DFT results

Within HSE06, SrNiC [P42/mmc] is found to have a unit cell volume (Z = 2) of 106.7 Å³ and a volume per atom of 17.79 Å³.